First-principles data

## AgVTeO5 [P21/c]
r2SCAN+U results
magnetic moment: 0.00 μB per formula unit

## B₃CaPt₆ [P3m1]
r2SCAN results
magnetic moment: 0.00 μB per formula unit

## Mg2Co3CuO6 [Pm]
HSE06 results
remark: not the ground state; doubtful
net magnetic moment: 8.00 μB/formula unit

## BaCaGa₄O₈ [Imm2]
r2SCAN results
total spin moment per formula unit: 0.00 μB

## CuInMn₂Te₄ [I4̄2m]
PBEsol results
total spin moment: 0.00 μB/formula unit

## HoCo2Ga [Pmma]
r2SCAN results
remark: 4f moments left out; the magnetic order is undecided
total spin moment: 0.00 μB per formula unit

## cubic SrRuO3 [Pm-3m]
WC results
net magnetic moment per f.u.: 1.86 μ_B

## Ni₄O₈VZn [F4̄3m]
PBE+U results
remark: another spin order may be lower
magnetic moment: 7.0 μB per formula unit

## AgAuBr₆Cs₂ [Fm3̄m]
r2SCAN+rVV10 results
magnetic moment: 0.00 μB/formula unit

## TmSc3O6 [R3]
r2SCAN results
remark: 4f moments left out
total magnetic moment: 0.00 μB/formula unit

## S₂Sb [P2₁]
r2SCAN+rVV10 results
net magnetic moment: 0.00 μB/formula unit

## CoNZn₃ [P4/mmm]
LDA results
remark: another spin order may be lower
magnetic moment: 0.50 μB per formula unit

## BiMgRh [Pnma]
r2SCAN+rVV10 results
total spin moment per formula unit: 0.00 μB

## SrB₆O₁₀ (strontium hexaborate) [P1]
r2SCAN+rVV10 results
total magnetic moment per formula unit: 0.00 μB

## Fe₂Ge₂O₈Sr [P3̄]
PBE+U results
total spin moment per formula unit: 0.00 μB

## Y3Zr2N4 [P-3m1]
r2SCAN results
total magnetic moment: 0.00 μB per formula unit

## FeHf₃Ru₂ [P4/mmm]
WC results
magnetic moment: 0.19 μB per formula unit

## AgFeAsO4 [I-4]
optB86b-vdW results
remark: another spin order may be lower
total magnetic moment per formula unit: 4.01 μB

## Al₄Co₃Na₇O₁₄ [C2/m]
r2SCAN+rVV10 results
magnetic moment per formula unit: 0.00 μB

## I₃SiTl [Pna2₁]
r2SCAN+rVV10 results
M_tot: 0.00 μB per formula unit

## Co₂LaY₄ [C2/c]
PBE results
net magnetic moment: 0.00 μB per formula unit

## O₃₂Sc₈TlY₇ [Cm]
r2SCAN results
magnetic moment per formula unit: 0.00 μB

## IrSmSr [Pnma]
r2SCAN results
remark: 4f moments left out
magnetic moment: 0.00 μB per formula unit

## YZr4Mn5 [P4/mmm]
r2SCAN results
remark: another spin order may be lower
total magnetic moment: 9.80 μB/formula unit

## Ba2TiTaO6 [P4/mmm]
LDA results
magnetic moment: 0.00 μB/formula unit

## O₄RuTl₄ [C2/m]
r2SCAN results
remark: another spin order may be lower
total spin moment: 2.00 μB per formula unit

## KLiSc₂Te₄ [R3̄m]
r2SCAN+rVV10 results
net moment per formula unit: 0.00 μB

## Cd₅OS₄ [I4̄m2]
r2SCAN results
net magnetic moment per f.u.: 0.00 μ_B

## Ga7FeN [I4mm]
PBEsol results
remark: another spin order may be lower
total magnetic moment: 2.47 μB per formula unit

## Sr8Ir4Fe3Co [R3m]
LDA results
remark: another spin order may be lower
magnetic moment: 9.28 μB per formula unit

## Co₅K₂O₉ [C2/m]
r2SCAN+U results
total magnetic moment: 0.00 μB per formula unit

## cupromolybdite (Cu₃Mo₂O₉)
r2SCAN results
total spin moment per formula unit: 0.00 μB